Simulation summary

Task: estimate the PBE+D3(BJ) result for Bi4S4BrCl3 (Pm).
Answer: unit cell volume (12 atoms) 308.2 Å³

Q: What does DFT-r2SCAN give for Na<sub>2</sub>Pb<sub>2</sub>O<sub>3</sub> (R32)?
A: The volume of the conventional unit cell (hexagonal axes) is 392.7 Å³ and the number of atoms in the cell is 21.

Task: estimate the PET-OMAD-S (machine-learned potential) result for Cs<sub>2</sub>PtP<sub>2</sub> (Cmcm).
Answer: unit cell volume 616.3 Å³, number of formula units Z 4 and volume per atom 30.81 Å³

Task: estimate the r²SCAN+rVV10 result for SrCdSb<sub>2</sub> (Imm2).
Answer: volume of the unit cell (16 atoms) 471.8 Å³

Task: estimate the DFT-PBEsol result for SrAu3Pb (P4/nmm).
Answer: unit cell volume 242.1 Å³, number of atoms in the cell 10 and volume per atom 24.21 Å³

Q: What does DFT (LDA) give for SiAsS (P-1) (remark: doubtful: it relaxed to a cell whose proportions differ from the given one's by over 8%)?
A: The unit-cell volume is 128.0 Å³ and the number of atoms in the cell is 6.

Q: What does MACE-MPA-0+D3(BJ) (machine-learned potential) give for SnSi2S6 (C2)?
A: The unit-cell volume (Z = 2) is 410.4 Å³.

Q: What does DFT-r2SCAN give for Gd<sub>2</sub>O<sub>2</sub>(SeO<sub>4</sub>) (C2/c)?
A: The conventional cell volume (36 atoms) is 461.5 Å³.